Task: estimate the r²SCAN result for TaCuAg2S4 in Pmn2_1, No. 31.
Answer: rms displacement along one axis at 0 K (Ag) 0.057 Å, rms displacement along one axis at 0 K (Cu) 0.057 Å, rms displacement along one axis at 0 K (Ta) 0.035 Å and rms displacement along one axis at 0 K (S) 0.055 Å

Task: estimate the GAM result for Al2AsSb in P-4m2, No. 115.
Answer: volume 27.3 Å³ per atom

Task: estimate the r2SCAN+rVV10 result for Pnma GdScO3(001) on R-3m Ba3Nb2O8(01-12).
Answer: work of separation 1.48 J/m², shortest distance across 2.28 Å and interface dipole 0.48 eV

Q: What does r2SCAN+rVV10 give for C18H14Cl2N2O2 in P-1, No. 2?
A: The energy above hull is 266 meV/atom, the cohesive energy is 5.13 eV/atom and the density is 1.55 g/cm³.

Task: estimate the r²SCAN result for Mg6SeTe5 in R3, No. 146 ((10-10) plane strained biaxially by +2%).
Answer: lowest optical phonon at the zone centre (negative if imaginary) 44.20 cm⁻¹

Task: estimate the r2SCAN+rVV10 result for HgTe in F-43m.
Answer: nearest neighbours (Hg–Te) 2.83 Å

Task: estimate the r2SCAN+rVV10 result for NH4C2HO4 in P2_1/c, No. 14.
Answer: distance to the next valence band 0.00 eV

Task: estimate the r²SCAN result for chalcopyrite SnBeN2.
Answer: rms displacement along one axis at 0 K (Be) 0.060 Å, rms displacement along one axis at 0 K (Sn) 0.031 Å and rms displacement along one axis at 0 K (N) 0.050 Å

Task: estimate the r²SCAN result for RhErSi in Pnma, No. 62.
Answer: shear modulus 70.8 GPa, Young's modulus 182 GPa, Poisson ratio 0.28, density 9.44 g/cm³, hydrostatic bulk modulus 140 GPa and universal anisotropy index 0.52

Q: What does r2SCAN+rVV10 give for B9C2N9 in P1, No. 1?
A: The volume is 8.8 Å³ per atom.

Q: What does r2SCAN+D3(BJ)-ATM give for W2Nb2S7Te in P3m1, No. 156?
A: The density of states within about 0.4 eV of the Fermi level is 0.430 states/eV per atom.

Q: What does SevenNet-l3i5+D3(BJ) (machine-learned potential) give for BNH5F in Cmc21?
A: The volume is 7.9 Å³ per atom.

Q: What does r2SCAN+U+rVV10 shifted to the HSE06 gap give for RbWCl6 in C2/c?
A: The theoretical onset above band gap is 0.18 eV, the onset of direct absorption at 10 per μm is 2.51 eV, the direct absorption at 589 nm is 0.43 per μm and the efficiency of an ideal solar cell 0.5 μm thick by direct absorption is 18.8 %.

Q: What does r²SCAN give for AlAg3 in P6_3/mmc, No. 194?
A: The density of states within about 0.2 eV of the Fermi level is 0.286 states/eV per atom.

Q: What does GGA-PBEsol give for HgBaAsH in P4/nmm, No. 129?
A: The lowest optical phonon at the zone centre (negative if imaginary) is 41.49 cm⁻¹.

Task: estimate the BLYP result for Ni3CoSe4 in P-43m, No. 215.
Answer: magnetic moment 0.17 μB per atom

Task: estimate the r²SCAN result for CuBaF5 in C2/m, No. 12.
Answer: nearest neighbours (Cu–F) 1.86 Å and nearest neighbours (Ba–F) 2.71 Å

Task: estimate the r2SCAN+rVV10 result for Cs3SiTe3 in C2/m.
Answer: electron mass (at 8° from c) 0.51 m_e, electron mass (along b) 0.58 m_e and electron mass (at 8° from the normal to the bc plane) 0.89 m_e

Q: What does r2SCAN+U+rVV10 give for MoLiOF4 in P4/n, No. 85?
A: The formation energy is -2.74 eV per atom.

Q: What does r2SCAN+rVV10 give for C19H15N2P in P-1, No. 2?
A: The electrons per atom (filled shells, C 2p) is 2.9, the band centre from the valence band top (filled shells, C 2p) is -4.96 eV, the electrons per atom (filled shells, H 1s) is 0.7, the band centre from the valence band top (filled shells, H 1s) is -6.11 eV, the electrons per atom (filled shells, P 3p) is 2.6 and the band centre from the valence band top (filled shells, P 3p) is -3.16 eV.

Q: What does HSE give for Al6Sr4O12Se in I-43m, No. 217?
A: The formation energy is -3.10 eV per atom.

Q: What does r2SCAN+rVV10 give for tetragonal MnIr(101) grown on cubic ZrB12(111)?
A: The work of separation is 5.56 J/m², the shortest distance across is 2.16 Å and the contact potential is -0.97 eV.

Task: estimate the r2SCAN+rVV10 result for YLaTe6 in Amm2, No. 38.
Answer: bulk modulus 44 GPa

Q: What does r2SCAN+rVV10 give for Zr2Ba2AsP in Imma, No. 74?
A: The volume is 32.1 Å³ per atom.